CsRu(SO$_{4}$)$_{2}$ in R-3, No. 148, 99Ru Mössbauer spectrum by DFT (r2SCAN) → isomer shift against Ru metal (Ru) -0.73 mm/s, quadrupole coupling (Ru) 1.37 mm/s, field gradient Vzz (Ru) 17.6 ×10²¹ V/m², field gradient's asymmetry (Ru) 0.00
Ba$_{2}$HoRuO$_{6}$ (barium holmium ruthenium oxide) in Fm-3m, No. 225, 99Ru Mössbauer spectrum by DFT (r2SCAN) → isomer shift against Ru metal (Ru) 0.08 mm/s, quadrupole coupling (Ru) 0.00 mm/s